Calculated properties

| Formula | Space group | Method | Remark | Mixing enthalpy with respect to Ima2 TeSO4 and Ima2 TeSeO4 [meV/atom] |
|---|---|---|---|---|
| Te2SeSO8 | Cm, no. 8 | HSE06 | doubtful: the cell and its end members may not have kept one structure | -0.826 |